DFT results

| Formula | Symmetry | Method | Result |
|---|---|---|---|
| NiSi | Pmmn, orthorhombic | PBEsol | unit cell volume (4 atoms) 45.23 Å³ |
| SnGeSi2S8 | Pmmm | MACE-MPA-0 (machine-learned potential) | unit cell volume 243.1 Å³; number of formula units Z 1; volume per atom 20.26 Å³ |
| Li2TaVN4 | C2/m, monoclinic | PBE | unit cell volume 156.1 Å³; number of atoms in the cell 16 |
| NiSi9 | P-3, trigonal | r2SCAN | unit cell volume 372.4 Å³; number of formula units Z 2 |
| Sc4GaC2Pb | P-6m2 | r2SCAN | unit cell volume 143.9 Å³; number of formula units Z 1 |
| GaBAsSb | R3m, rhombohedral | optB86b-vdW | unit cell volume (hexagonal axes, Z = 3) 249.0 Å³; volume per atom 20.75 Å³ |
| BaTa2F6 | P-31m | SevenNet-l3i5 (machine-learned potential) | unit cell volume 145.8 Å³; number of formula units Z 1 |
| BeP2 | P4_12_12, tetragonal | PET-OMat-S (machine-learned potential) | unit cell volume 394.6 Å³; number of atoms in the cell 24 |
| monoclinic NiCo2Se4 | - | r2SCAN | unit cell volume 233.7 Å³; number of atoms in the cell 14; volume per atom 16.69 Å³ |
| TaNb2Fe8Al | P3m1, trigonal | r2SCAN | unit cell volume 159.8 Å³; number of formula units Z 1 |
| AgCo7 | P4/mmm | r2SCAN | unit cell volume 93.67 Å³; number of atoms in the cell 8 |
| Mg3Ru2 | P4_132, cubic | r2SCAN | unit cell volume (20 atoms) 330.2 Å³ |
| RuGe | Pm-3m, cubic | PBE | unit cell volume (2 atoms) 28.38 Å³ |
| Ti2FeCu | P4/mmm | r2SCAN-L | unit cell volume 54.32 Å³; number of atoms in the cell 4 |
| Ta4GaGeC2 | Amm2 | PBEsol | unit cell volume 223.8 Å³; number of formula units Z 2 |
| ordered Ti0.5Hf0.5SeTe | Pm, monoclinic | PBE+D3(BJ) | unit cell volume (6 atoms) 148.3 Å³ |
| C31H19N3 | Cc | rVV10 | unit cell volume 2110 Å³; number of atoms in the cell 212 |
| T′-Sm2CuO4 | - | PBEsol | unit cell volume 175.9 Å³; number of atoms in the cell 14 |
| ordered HgSe0.5S0.5 | I-42d, tetragonal | r2SCAN+rVV10 | unit cell volume (16 atoms) 435.7 Å³; volume per atom 27.23 Å³ |
| NiPdCu4Zn6 | I4/mmm, tetragonal | r2SCAN+rVV10 | unit cell volume 298.3 Å³; number of formula units Z 2 |
| Fe2TiO5 | Cmcm | r2SCAN+U | unit cell volume (Z = 4) 366.7 Å³ |
| Na2CdSnSe4 | I-42m, tetragonal | PBEsol | unit cell volume (Z = 2) 393.8 Å³; volume per atom 24.61 Å³ |
| Sc4NiAg3 | P4/mmm, tetragonal | r2SCAN | unit cell volume 150.3 Å³; number of formula units Z 1 |
| TiNiSi-type NbOsSi | - | PBE | unit cell volume 181.3 Å³; number of atoms in the cell 12 |
| TaFeB2 | Pnma, orthorhombic | r2SCAN | unit cell volume (Z = 4) 152.4 Å³; volume per atom 9.527 Å³ |
| ordered SnS0.4Se0.6 | Immm, orthorhombic | HSE06 | unit cell volume 522.3 Å³; number of atoms in the cell 20 |
| CaCu5-type LaCo5 | - | PBEsol | unit cell volume 82.51 Å³; number of atoms in the cell 6 |
| rhombohedral perovskite KNbO3 | - | PBE | unit cell volume (hexagonal axes) 201.4 Å³; number of formula units Z 3; volume per atom 13.43 Å³ |
| PbSnTe2 | P4/mmm, tetragonal | r2SCAN | unit cell volume 134.7 Å³; number of formula units Z 1 |
| CoTc2O8 | C2/c, monoclinic | r2SCAN | unit cell volume 639.8 Å³; number of atoms in the cell 44 |
| TaVC | P3m1, trigonal | PBEsol | unit cell volume 36.68 Å³; number of formula units Z 1 |
| LiCuIn2Te3Se | Cm, monoclinic | HSE06 | unit cell volume (16 atoms) 480.0 Å³ |